CaAlAsO (P63mc) / r2SCAN / m*_DOS (electrons): 1.2 mₑ / effective density of states at the conduction band edge at room temperature: 3.2e+19 cm^-3 / splitting between the lowest and second-lowest conduction bands: 0.21 eV / effective mass of a hole (m*h): 0.67 mₑ / hole DOS effective mass: 1.6 mₑ / NV (300 K): 4.9e+19 cm^-3
Nb3TiLaBa4O15 (P3m1, trigonal) / r2SCAN / m*_DOS (electrons): 3.1 mₑ / effective density of states at the conduction band edge at room temperature: 1.4e+20 cm^-3 / splitting between the lowest and second-lowest conduction bands: 0.00 eV / effective mass of a hole (m*h): 4.9 mₑ / hole DOS effective mass: 7.7 mₑ / NV (300 K): 5.3e+20 cm^-3